Simulation summary

| compound | symmetry | system | method | remark | result |
|---|---|---|---|---|---|
| NaAg2PSe4 | I-42m | - | r²SCAN+rVV10 | - | mean Bader basin volume (Na) 11.3 Å³; mean Bader basin volume (Ag) 22.9 Å³; mean Bader basin volume (P) 14.9 Å³; mean Bader basin volume (Se) 31.7 Å³ |
| magnesium scandium selenide spinel(110) | - | outermost layer half a layer of Se, subsurface half a layer of Sc, half a layer of Se and MgScSe₂ | r²SCAN | - | surface energy 0.8 J/m² |
| GaAlN2 | I-42d | Mg on Al's site | r²SCAN with HSE06 band edges | further charges may be stable | transition level above valence band (0/-1) 0.83 eV; transition level below conduction band (0/-1) 3.40 eV |
| YWN3 | Pm | - | HSE | - | theoretical band gap 1.9 eV |
| manganese thiogallate | No. 111 | - | r²SCAN | - | electron mass (in the ab plane) 0.30 m_e; electron mass (along c) 0.40 m_e |
| Po3 Se4 | No. 152 | - | r²SCAN+rVV10 | - | formation energy -0.1 eV per atom |
| Br2 La2 Sn1 | No. 166 | (0001) plane strained biaxially by +1% | HSE06+D3 | - | strain normal to the (0001) plane -0.928 % |
| As1 Mn1 O6 Sr2 | No. 87 | - | r²SCAN+U | - | mean on site force constant (Sr) 124 N/m; mean on site force constant (Mn) 285 N/m; mean on site force constant (As) 463 N/m; mean on site force constant (O) 183 N/m |
| Gd5As2O10Cl | C2/m | - | r²SCAN shifted to the HSE06 gap | - | refractive index at long wavelengths 2.03; electronic permittivity 4.12; refractive index at 589 nm 2.07; birefringence at long wavelengths 0.071; birefringence at 589 nm 0.077; Abbe number 33 |
| Cr1 Mg1 Rh6 | No. 123 | - | r²SCAN | - | net magnetic moment 0.0 μB per atom |
| Ir2 Nb1 Sb2 Sc1 | No. 31 | - | HSE06 + SOC | - | undoped carriers of each sign (600 K) 6.9e+15 per cm³; undoped carriers of each sign (900 K) 3e+17 per cm³ |
| barium hexafluorostannate | No. 148 | - | derived from the RPA on formation and cohesion (on r²SCAN's orbitals) | - | formation energy per F atom by the RPA -4.40 eV |
| F6 In1 Mo1 Tl2 | No. 59 | - | r²SCAN+U shifted to the HSE06 gap | - | onset of direct absorption at 1 per μm 2.96 eV; theoretical onset above band gap 0.18 eV; onset of direct absorption at 10 per μm 3.42 eV; direct absorption at 589 nm 0.00 per μm; efficiency of an ideal solar cell 0.5 μm thick by direct absorption 4.9 % |
| VCrSi4 | P2 | - | r²SCAN | - | largest atomic moment 0.92 μB; magnetisation 0.15 T; size of the spin polarisation at Fermi level 71 %; lead of parallel spins over the best other order 9 meV per magnetic atom |
| As2 Mg1 Pd7 Sb2 | No. 139 | - | r²SCAN | - | field gradient Vzz (Mg) 0.12 ×10²¹ V/m²; field gradient's asymmetry (Mg) 0.00; quadrupole coupling size (Mg) 0.592 MHz; highest NQR line (Mg) 0.177 MHz; field gradient Vzz (Sb) -7.68 ×10²¹ V/m²; field gradient's asymmetry (Sb) 0.00 |
| amorphous aluminum silicon hafnium oxynitride (Al₀.₅₂Si₀.₃₅Hf₀.₁₃O₀.₆₉₆N₀.₆₉₆) | - | - | r²SCAN+rVV10 | a learned potential made the glass | density 4.18 g/cm³ |
| TaPd | P4/nmm | neutral Ta vacancy, Ta-rich | r²SCAN | - | formation energy 2.7 eV |
| B1 S3 Y1 | No. 12 | (001) biaxial strain, ε∥ = +2.25%, ε⊥ = 0 | PET-OMAD-S (machine-learned potential) | - | lowest optical phonon at the zone centre (negative if imaginary) 94.51 cm⁻¹ |
| cubic BP(100) with an orthorhombic HfSi(210) overlayer | - | - | r²SCAN+rVV10 with HSE06 band edges | this method failed a lab check: a barrier's change between two metals on one substrate | electron barrier 1.15 eV; hole barrier 0.796 eV |
| K4GeSe4 | P-43n | Ba on K's site, site 24i at 0.09 0.35 0.87, in the growth that favours it most | r²SCAN+rVV10 with HSE06 band edges | - | formation energy with Fermi level at valence band top (charge +1) -0.91 eV; formation energy with Fermi level at valence band top (charge -1) 4.39 eV |
| SrHfO₃–SrSnO₃ heterointerface grown on SrSnO₃(001) | - | - | a dielectric-dependent hybrid + SOC | - | hole barrier from the first layer into the second 0.148 eV; theoretical first layer's gap 6.39 eV; theoretical second layer's gap 4.28 eV |
| V2H | I41/amd | - | r²SCAN | - | mean Bader basin volume (V) 12.0 Å³; mean Bader basin volume (H) 4.5 Å³ |
| Co2 Fe4 Si1 Sn1 | No. 115 | - | r²SCAN | - | magnetisation 1.45 T; spin polarisation at Fermi level -39 % |
| cotunnite-type strontium hydride | No. 62 | - | r²SCAN | - | highest polar longitudinal frequency 1118 cm-1 |
| Ag15 Au1 B16 O32 | No. 1 | - | r²SCANh | - | formation energy -1.6 eV per atom |
| Bi1 Ca1 H1 Na2 | No. 123 | - | r²SCAN | - | theoretical band gap 0.8 eV |
| orthorhombic antimony triselenide | - | As_Se defect, on the 4c site with fractional coordinates (0.37, 0.25, 0.55) | r²SCAN+rVV10 with HSE06 band edges | - | zero phonon line (electron capture at charge 0) 1.24 eV; relaxation energy (electron capture at charge 0) 0.33 eV; mean phonon energy (electron capture at charge 0) 13 meV; lower bound on the Huang Rhys factor (electron capture at charge 0) 24.6; classical barrier to nonradiative capture (electron capture at charge 0) 0.62 eV; emission peak if radiative (electron capture at charge 0) 0.91 eV |
| In2 Se1 Te1 | No. 156 | - | r²SCAN+rVV10 | - | volume 33 Å³ per atom |
| NaGaS2 | I-42d | - | GGA-PBEsol | - | elastic constant C13 31.69 GPa; elastic constant C33 30.16 GPa; elastic constant C44 22.14 GPa; Poisson's ratio (Hill average) 0.359; longitudinal speed of sound in a polycrystal 4.184 km/s; transverse speed of sound in a polycrystal 1.960 km/s |
| Yb2CuGe4O12 | P-1 | - | r²SCAN | - | effective density of valence states at 300 K 2e+20 per cm³; distance to the next valence band of its spin 0.24 eV; distance to the valence top of the other spin 0.21 eV |
| Ag2 As2 Cs2 Zn1 | No. 12 | - | r²SCAN+rVV10 | - | density 4.50 g/cm³; energy above competing phases 72 meV/atom; cohesive energy 2.60 eV/atom |
| BaCaSi4 | Pbam | - | r²SCAN | - | quadrupole coupling size (Ca) 0.982 MHz; highest NQR line (Ca) 0.209 MHz |